DFT results

r2SCAN gives IrRhW2 (space group Pmm2) an energy above the hull (EAH) of 24 meV atom⁻¹, a crystal binding energy relative to isolated atoms of 7.35 eV/atom, a Fermi-level density of states of 0.64 per eV per atom, a band value of the electronic specific heat coefficient of 6.04 mJ/(mol K²), a mass per unit volume of 18.65 g/cm3 and a formation energy with SOC of -0.219 eV/atom.
r2SCAN predicts that GaZnPtPd (space group F-43m) has an energy above the hull (EAH) of 47 meV atom⁻¹, a crystal binding energy relative to isolated atoms of 4.13 eV/atom, a Fermi-level density of states of 0.36 per eV per atom, a band value of the electronic specific heat coefficient of 3.44 mJ/(mol K²), a mass per unit volume of 12.68 g/cm3 and a formation energy with SOC of -0.589 eV/atom.